At the r²SCAN+SOC level, electrons in BaSrTiSe4 (P21/m) shows a Seebeck coefficient S at T = 600 K and doping concentration 1e+18 cm⁻³ of -669 μV/K, a Seebeck coefficient S at T = 600 K and doping concentration 1e+19 cm⁻³ of -471 μV/K, a Seebeck coefficient S at T = 600 K and doping concentration 1e+20 cm⁻³ of -274 μV/K and a Seebeck coefficient S at T = 600 K and doping concentration 1e+21 cm⁻³ of -93 μV/K.
At the HSE06+SOC level, electrons in the conduction band of Sr4Hf3TiO12 (#2) shows a Seebeck coefficient S at T = 600 K and doping concentration 1e+18 cm⁻³ of -600 μV/K, a Seebeck coefficient S at T = 600 K and doping concentration 1e+19 cm⁻³ of -402 μV/K, a Seebeck coefficient S at T = 600 K and doping concentration 1e+20 cm⁻³ of -204 μV/K and a Seebeck coefficient S at T = 600 K and doping concentration 1e+21 cm⁻³ of -50 μV/K.
According to r²SCAN+SOC, p-type carriers in platinum(II) sulfate (PtSO4) (#84) has a Seebeck coefficient S at T = 600 K and doping concentration 1e+18 cm⁻³ of 809 μV/K, a Seebeck coefficient S at T = 600 K and doping concentration 1e+19 cm⁻³ of 611 μV/K, a Seebeck coefficient S at T = 600 K and doping concentration 1e+20 cm⁻³ of 413 μV/K and a Seebeck coefficient S at T = 600 K and doping concentration 1e+21 cm⁻³ of 220 μV/K.